DFT results

We ran r²SCAN on MoCoAs in Pnma (remark: the crystal is unstable) and found that its energy given off on taking up solid S is 1.49 eV per S atom.